Calculated properties

Sn-119 Moessbauer spectrometry of Rb₂SnTe₅ (I4/mcm) was studied in r²SCAN+rVV10, where its Sn IS vs. CaSnO₃ or SnO₂ equals 1.85 mm/s, its Mössbauer quadrupole splitting of tin equals 0.29 mm/s, its EFG tensor eigenvalue V_zz for Sn equals -3.51 ×10²¹ V/m² and its η of the EFG at Sn equals 0.01.

The 119Sn Mössbauer spectrum of Nb6FeSn2 (P-62m) was studied in r2SCAN, where its Sn IS vs. CaSnO₃ or SnO₂ equals 1.62 mm/s, its Mössbauer quadrupole splitting of tin equals -0.91 mm/s, its EFG tensor eigenvalue V_zz for Sn equals 10.9 ×10²¹ V/m² and its η of the EFG at Sn equals 0.00.

Within r2SCAN, the 119Sn Mössbauer spectrum of Sr5Ga2Al3Sn (P-6m2) is found to have a Sn IS vs. CaSnO₃ or SnO₂ of 1.89 mm/s and a Mössbauer quadrupole splitting of tin of -0.03 mm/s.

Within r2SCAN, the 119Sn Mössbauer spectrum of Ba2Ga3Al4Sn (P-4m2) is found to have a Sn IS vs. CaSnO₃ or SnO₂ of 2.09 mm/s, a Mössbauer quadrupole splitting of tin of 1.20 mm/s, an EFG tensor eigenvalue V_zz for Sn of -14.4 ×10²¹ V/m² and a η of the EFG at Sn of 0.00.

Sn-119 Moessbauer spectrometry of Ca₃In₃RuSn₂ (P-62m) was studied in r2SCAN, where its Sn IS vs. CaSnO₃ or SnO₂ equals 2.04 mm/s, its Mössbauer quadrupole splitting of tin equals 0.82 mm/s, its EFG tensor eigenvalue V_zz for Sn equals -9.85 ×10²¹ V/m² and its η of the EFG at Sn equals 0.01.

Sn-119 Moessbauer spectrometry of RhSc₆Sn₂ (P-62m) was studied in r2SCAN, where its Sn IS vs. CaSnO₃ or SnO₂ equals 1.81 mm/s, its Mössbauer quadrupole splitting of tin equals -1.37 mm/s, its EFG tensor eigenvalue V_zz for Sn equals 16.5 ×10²¹ V/m² and its η of the EFG at Sn equals 0.00.

Within r2SCAN, the 119Sn Mössbauer spectrum of Pt3In2Sn (Cmcm) is found to have a Sn IS vs. CaSnO₃ or SnO₂ of 1.76 mm/s, a Mössbauer quadrupole splitting of tin of -0.53 mm/s, an EFG tensor eigenvalue V_zz for Sn of 6.09 ×10²¹ V/m² and a η of the EFG at Sn of 0.51.

Sn-119 Moessbauer spectrometry of O₇SnTi₃ (P2₁/m) was studied in r2SCAN, where its Sn IS vs. CaSnO₃ or SnO₂ equals 3.84 mm/s, its Mössbauer quadrupole splitting of tin equals 1.83 mm/s, its EFG tensor eigenvalue V_zz for Sn equals -21.7 ×10²¹ V/m² and its η of the EFG at Sn equals 0.31.

Within r²SCAN+rVV10, the 119Sn Mössbauer spectrum of Li2SnVBr6 (R3) is found to have a Sn IS vs. CaSnO₃ or SnO₂ of 4.23 mm/s, a Mössbauer quadrupole splitting of tin of -0.05 mm/s, an EFG tensor eigenvalue V_zz for Sn of 0.56 ×10²¹ V/m² and a η of the EFG at Sn of 0.00.

Within r2SCAN, Sn-119 Moessbauer spectrometry of SiSn₂Ta₅ (I4/mcm) is found to have a Sn IS vs. CaSnO₃ or SnO₂ of 1.45 mm/s, a Mössbauer quadrupole splitting of tin of -1.16 mm/s, an EFG tensor eigenvalue V_zz for Sn of 13.7 ×10²¹ V/m² and a η of the EFG at Sn of 0.34.

Sn-119 Moessbauer spectrometry of BiInSn₂ (P4/mmm) was studied in r²SCAN+rVV10, where its Sn IS vs. CaSnO₃ or SnO₂ equals 3.02 mm/s, its Mössbauer quadrupole splitting of tin equals 0.20 mm/s, its EFG tensor eigenvalue V_zz for Sn equals -2.11 ×10²¹ V/m² and its η of the EFG at Sn equals 0.90.

Within r²SCAN+rVV10, Sn-119 Moessbauer spectrometry of BaP₂Sn₂ (R-3m) is found to have a Sn IS vs. CaSnO₃ or SnO₂ of 2.76 mm/s, a Mössbauer quadrupole splitting of tin of 0.64 mm/s, an EFG tensor eigenvalue V_zz for Sn of -7.71 ×10²¹ V/m² and a η of the EFG at Sn of 0.00.